Simulation summary

monoclinic GaAlS₃ (space group No. 12) / r2SCAN+D4 / conventional cell volume 374.4 Å³ / number of formula units Z 4 / volume per atom 18.72 Å³
tetragonal GaPd₆Te (space group No. 123) / LDA / volume of the conventional unit cell (Z = 1) 119.5 Å³ / volume per atom 14.94 Å³
monoclinic In₃BP₂Sb₂ (space group No. 8) / HSE06 / unit cell volume (16 atoms) 410.1 Å³
monoclinic Sr₂ZrPbO₆ (space group No. 14) / SevenNet-0 (machine-learned potential) / cell volume V (20 atoms) 296.1 Å³
Cu2SiTeSe2 (space group Imm2) / r2SCAN / unit-cell volume (Z = 2) 268.9 Å³
AlPdAu6 (space group I4/mmm) / PET-OMat-S (machine-learned potential) / volume of the unit cell 274.5 Å³ / number of formula units Z 2
monoclinic HfTiSe₄ (space group No. 12) / r2SCAN+D3(BJ) / cell volume V 282.2 Å³ / number of formula units Z 2 / volume per atom 23.51 Å³
cubic Mo (space group No. 229) / EAM (force field) / unit-cell volume 31.26 Å³ / number of atoms in the cell 2
orthorhombic Na₂ZnSe₂ (space group No. 72) / HSE06 / volume of the conventional unit cell (20 atoms) 480.2 Å³
rhombohedral Ga₅N₄As (space group No. 160) / PBE / cell volume (hexagonal axes, 30 atoms) 420.0 Å³
tetragonal LiCu₄PAs₂ (space group No. 123) / PBEsol / cell volume V 151.5 Å³ / number of atoms in the cell 8
trigonal InAlSbAs (space group No. 156) / PBE / unit cell volume 119.2 Å³ / number of atoms in the cell 4
tetragonal Cs₃FeBr₅ (space group No. 140) / PBE / volume of the unit cell (Z = 4) 1515 Å³
rhombohedral Hg₄SSeTe₂ (space group No. 160) / Stillinger-Weber (force field) / unit cell volume (hexagonal axes) 718.0 Å³ / number of atoms in the cell 24 / volume per atom 29.92 Å³
orthorhombic Na₂MgSnTe₄ (space group No. 31) / r2SCAN+rVV10 / unit cell volume 599.2 Å³ / number of formula units Z 2
orthorhombic Mo₂AsP (space group No. 26) / PET-MAD-S 1.6 (machine-learned potential) / volume of the conventional unit cell 123.7 Å³ / number of formula units Z 2
hexagonal Ti₆MnP₂ (space group No. 189) / r2SCAN / cell volume (9 atoms) 132.6 Å³ / volume per atom 14.73 Å³
Ti2Mn4Al3 (space group I4/mmm) / r2SCAN / cell volume V 264.8 Å³ / number of formula units Z 2
tetragonal MgAu₂Zn (space group No. 119) / r2SCAN / conventional cell volume (8 atoms) 131.1 Å³
tetragonal TiAu₂Cu (space group No. 123) / PET-OMat-S (machine-learned potential) / cell volume V 64.24 Å³ / number of atoms in the cell 4
AuTeI (space group P21/c) / r2SCAN+rVV10 / unit cell volume (Z = 4) 393.5 Å³
rhombohedral Cu₈ZnCoTa₆O₂₄ (space group No. 148) / r2SCAN+U / cell volume (hexagonal axes) 1297 Å³ / number of formula units Z 3
tetragonal Mg₂Rh (space group No. 139) / r2SCAN+rVV10 / cell volume 100.1 Å³ / number of atoms in the cell 6
orthorhombic HfZr₅N₃ (space group No. 65) / r2SCAN / unit cell volume 576.4 Å³ / number of formula units Z 4
monoclinic LaGaSe₂ (space group No. 8) / r2SCAN+rVV10 / unit cell volume (16 atoms) 395.4 Å³
orthorhombic HfZrSi₄ (space group No. 22) / optB86b-vdW / cell volume V 392.2 Å³ / number of formula units Z 4 / volume per atom 16.34 Å³
orthorhombic CuAgSn₈ (space group No. 21) / MACE-MPA-0 (machine-learned potential) / cell volume V 510.5 Å³ / number of formula units Z 2
half-Heusler LuPdSb / LAK / unit cell volume (Z = 4) 285.7 Å³ / volume per atom 23.80 Å³
tetragonal SrBiI (space group No. 129) / PBEsol / unit cell volume (6 atoms) 205.3 Å³
MgTiIrZn (space group F-43m) / r2SCAN / volume of the conventional unit cell 241.6 Å³ / number of formula units Z 4
Fe5Be (space group Cmmm) / r2SCAN / unit cell volume (12 atoms) 132.7 Å³
chalcopyrite CuGaTe2 (space group I-42d) / r2SCAN / unit cell volume (16 atoms) 437.3 Å³ / volume per atom 27.33 Å³